According to DFT (r2SCAN), SnSi3O8 (space group Fmm2, #42) has a volume of the conventional unit cell of 954.9 Å³, a number of formula units Z of 4 and a volume per atom of 19.89 Å³.

According to DFT (r2SCAN), LiCr2Be3 (space group P6_3/mmc, #194) has a volume of the conventional unit cell (12 atoms) of 126.0 Å³.

According to SevenNet-l3i5 (machine-learned potential), wurtzite-stannite MgCu2SiS4 has a volume of the conventional unit cell (Z = 2) of 303.6 Å³ and a volume per atom of 18.97 Å³.

At the DFT (r2SCAN) level, NaBa2Al2H11 (space group I4/mmm, #139) shows a volume of the conventional unit cell of 443.5 Å³ and a number of atoms in the cell of 32.

At the r²SCAN+D3(BJ) level, B2NP (space group Cmm2, #35) shows a volume of the conventional unit cell (Z = 2) of 102.9 Å³.

At the r²SCAN+U level, Cu3WO5 (space group Pmmm, #47) shows a volume of the conventional unit cell of 111.2 Å³ and a number of formula units Z of 1.

According to MACE-MPA-0 (machine-learned potential), LuYSc2O6 (space group Imm2) has a volume of the conventional unit cell of 253.8 Å³ and a number of formula units Z of 2.

According to DFT (r2SCAN), BaMgTe2 (space group Cmcm) has a volume of the conventional unit cell (Z = 4) of 592.8 Å³.

At the MACE-MPA-0 (machine-learned potential) level, Co2AuCu2In (space group P3m1, #156) shows a volume of the conventional unit cell (6 atoms) of 84.90 Å³ and a volume per atom of 14.15 Å³.

According to rev-vdW-DF2, Sn2TaSe4Te2 (space group P3m1, #156) has a volume of the conventional unit cell of 237.0 Å³ and a number of formula units Z of 1.

At the DFT-PBEsol level, HfTaNbC3 (space group P3m1, #156) shows a volume of the conventional unit cell (6 atoms) of 68.14 Å³ and a volume per atom of 11.36 Å³.

According to DFT (r2SCAN), Mo3B2 (space group Cmmm, #65) has a volume of the conventional unit cell of 114.0 Å³ and a number of formula units Z of 2.

At the DFT (r2SCAN) level, LaNpO2Cl2 (space group P4mm, #99) shows a volume of the conventional unit cell (Z = 1) of 114.2 Å³ and a volume per atom of 19.04 Å³.

According to DFT (r2SCAN), Ca2Sn3 (space group P4/mbm, #127) has a volume of the conventional unit cell of 292.1 Å³ and a number of formula units Z of 2.

According to MACE-MPA-0 (machine-learned potential), Mg2Cd3O5 (space group Cm, #8) has a volume of the conventional unit cell of 297.9 Å³ and a number of formula units Z of 2.

According to DFT-PBEsol, GaAlSe3 (space group Cm, #8) has a volume of the conventional unit cell of 441.0 Å³ and a number of formula units Z of 4.